Simulation summary

| crystal | space group | functional | result |
|---|---|---|---|
| triclinic Hg3GeO4 | P1 | r2SCANh | unit cell volume 149.8 Å³; number of atoms in the cell 8 |
| monoclinic yttrium tantalate | P21 | DFT (PBEsol) | cell volume (Z = 2) 140.7 Å³ |
| V2MoO6 | P-31m | vdW-DF2 | unit cell volume (9 atoms) 97.06 Å³; volume per atom 10.78 Å³ |
| monoclinic NaF3 | C2/m | DFT (r2SCAN) | unit cell volume 107.7 Å³; number of atoms in the cell 8; volume per atom 13.46 Å³ |
| monoclinic iodine chloride | P21/c | HSE06+D3 | unit-cell volume 531.2 Å³; number of formula units Z 8 |
| trigonal Sr3I2Cl4 | P-3m1 | r2SCAN+rVV10 | volume of the conventional unit cell 305.3 Å³; number of atoms in the cell 9; volume per atom 33.92 Å³ |
| hexagonal SrCuAu | P-6m2 | DFT (r2SCAN) | unit-cell volume (3 atoms) 71.25 Å³; volume per atom 23.75 Å³ |
| GeSnC2 | R3m | PET-OMat-S (machine-learned potential) | conventional cell volume (hexagonal axes) 177.1 Å³; number of atoms in the cell 12 |